Q: What does HSE06 with spin-orbit coupling, on the junction's k-mesh give for LiSi₂P₃ (Cc)?
A: The calculated band gap of the junction material with spin-orbit coupling is 1.46 eV.